[DFT-r2SCAN] Sc4Hf3ZrN8 in R-3m: states at the Fermi level per eV per atom of its element (Sc 3d) = 0.31, states at the Fermi level per eV per atom of its element (Hf 5d) = 0.37, states at the Fermi level per eV per atom of its element (Zr 4d) = 0.50, states at the Fermi level per eV per atom of its element (N 2p) = 0.081
[DFT-r2SCAN] HgZn(SeCN)4 in I-4, No. 82: mean Bader basin volume (Hg) = 25.8 Å³, mean Bader basin volume (Zn) = 11.4 Å³, mean Bader basin volume (C) = 11.9 Å³, mean Bader basin volume (N) = 21.1 Å³, mean Bader basin volume (Se) = 34.9 Å³
[GW (G0W0 from r2SCAN)] CaHfO3 in R-3: computed least direct gap = 7.42 eV, quasiparticle weight at valence top = 0.78, quasiparticle weight at conduction bottom = 0.85, computed band gap with spin-orbit coupling = 7.33 eV, computed least direct gap with spin-orbit coupling = 7.41 eV
[r2SCAN+rVV10 shifted to the HSE06 gap] MgTe in P42/mnm: onset of direct absorption at 1 per μm = 3.43 eV, computed onset above band gap = 0.12 eV, onset of direct absorption at 10 per μm = 4.13 eV, direct absorption at 589 nm = 0.00 per μm, efficiency of an ideal solar cell 0.5 μm thick by direct absorption = 1.5 %
[r2SCAN+rVV10] Ag3PS4 (010) [Pmn21] on a HfSe2 (0001) [P-3m1] substrate: work of separation = 0.29 J/m², shortest distance across = 3.42 Å, interface dipole = 0.12 eV
[DFT-r2SCAN] rock-salt YN in Fm-3m: mean Bader basin volume (Y) = 13.0 Å³, mean Bader basin volume (N) = 16.4 Å³
[r2SCAN with spin–orbit coupling] Rb2C2O4 in Pbam, No. 55: valence spin splitting = 0.00 meV, valence spin splitting coefficient α = 0.00 eV Å, conduction spin splitting = 0.00 meV, conduction spin splitting coefficient α = 0.00 eV Å
[DFT-r2SCAN] InAsO4·H2O in P-1, (1-10) surface, ending in H (out of H2O) over OH (out of H2O) and O, from the bulk band edges: surface electron affinity = 4.69 eV
[r2SCAN+rVV10] KLiTcCl6 in P-31c, No. 163: bulk modulus = 18 GPa
[DFT-r2SCAN] DyAu3Al7 in R-3c, No. 167, (10-11) surface, top layer AuAl, then Dy and, on the other side, top layer Al, then Al and AuAl: mean surface energy = 1.39 J/m², mean tensile surface stress averaged over directions = 0.7 N/m
[DFT-r2SCAN] Sc7BCl12 in R3, No. 146 (remark: without LO-TO splitting): highest zone-center phonon frequency = 521 cm⁻¹
[DFT-r2SCAN] RhPt2B in Cm, No. 8: electrons per atom (filled shells, Rh 4d) = 8.2, band centre from the Fermi level (filled shells, Rh 4d) = -2.55 eV, electrons per atom (filled shells, Pt 5d) = 8.9, band centre from the Fermi level (filled shells, Pt 5d) = -3.75 eV, electrons per atom (filled shells, B 2p) = 2.4, band centre from the Fermi level (filled shells, B 2p) = -5.50 eV
[r2SCAN+rVV10] C6H14S2Te in P-1, No. 2: field gradient Vzz (Te) = -108 ×10²¹ V/m², field gradient's asymmetry (Te) = 0.27
[r2SCAN+U] PrEuTiO4 in Pccn, No. 56 (remark: 4f levels left out): computed band gap = 0.27 eV
[r2SCAN+rVV10] ZnGeO3 (0001) [R-3] on an Al2O3 (0001) [R-3c] substrate: work of separation = 2.73 J/m², shortest distance across = 2.09 Å, interface dipole = -1.40 eV
[r2SCAN+rVV10] C7H6O4S in P21/c, No. 14: mean Bader charge (C) = 0.48 e, mean Bader charge (H) = 0.19 e, mean Bader charge (O) = -1.21 e, mean Bader charge (S) = 0.36 e
[DFT-r2SCAN] NdBO3 in R-3c: formation energy = -3.24 eV per atom
[r2SCAN+rVV10] PtTe in R-3m, No. 166, at 600 K: frequency below which heat is carried (50%) = 37 cm-1, frequency below which heat is carried (90%) = 67 cm-1
[PBEsol+SOC] VMo2S4 in C2/m, No. 12: computed band gap = 0.00 eV
[DFT-r2SCAN] Mn5Sn7 in I4mm, No. 107, (110) surface, top layer a half-occupied layer of Sn, then Sn: outer atoms move out from slab middle (Sn) = -0.10 Å
[r2SCAN with spin–orbit coupling] YMnRuSi2 in I-4m2: magnetic anisotropy constant = 1.17 MJ/m³, magnetic anisotropy energy = 0.60 meV per magnetic atom, magnetic anisotropy field = 7.5 T, magnetic hardness parameter = 3.07, bound on the energy product = 31 kJ/m³, spin magnetisation = 0.40 T
[DFT-r2SCAN] LaPN2 in C2/c, No. 15, at 300 K: lattice thermal conductivity (a) = 5.2 W/(m K), lattice thermal conductivity (b) = 4.2 W/(m K), lattice thermal conductivity (c) = 6.0 W/(m K)
[r2SCAN shifted to the HSE06 gap] SbP4O12 in P-1, No. 2: refractive index at 589 nm (at 38° from c) = 1.66, refractive index at 589 nm (at 59° from a) = 1.68, refractive index at 589 nm (at 43° from b) = 1.72
[DFT-r2SCAN] MnNiGe in P4/nmm: net magnetic moment = 1.06 μB per atom
[DFT-PBEsol] Fr2NaGaF6 in Fm-3m, No. 225, on the lattice of Fr2NaInF6: lowest optical phonon at the zone centre (negative if imaginary) = 54.85 cm⁻¹
[r2SCAN+U] AgNiIrF6 in P-31c: formation energy = -1.71 eV per atom
[DFT-r2SCAN] Pd8GaSb2 in C2/m, No. 12: states at Fermi level with spin-orbit coupling = 0.36 per eV per atom
[DFT-r2SCAN] CaY2Si2 in P4/mbm, No. 127: interband ε2 (0.5 eV) = 14, interband ε2 (0.75 eV) = 13, interband ε2 (1 eV) = 15, interband ε2 (1.25 eV) = 18, interband ε2 (1.5 eV) = 21, interband ε2 (2 eV) = 17
[SG4] BaSrSi in Pnma, (100) surface, 12.6 Å film: surface ionization energy = 1.71 eV
[r2SCAN+rVV10] I-42d CaGeN2(001) on Pm-3m SrMnO3(100): work of separation = 2.80 J/m², shortest distance across = 1.79 Å, interface dipole = -1.34 eV
[r2SCAN+rVV10] CrB (010) [Cmcm] on a MoN (10-10) [P63mc] substrate: work of separation = 5.42 J/m², shortest distance across = 1.84 Å, contact potential = -0.0457 eV
[HSE06+D3] GeAs2Se4 in R-3m: computed least direct gap = 0.71 eV, computed band gap with spin-orbit coupling = 0.65 eV, density = 5.93 g/cm³, energy above competing phases = 56 meV/atom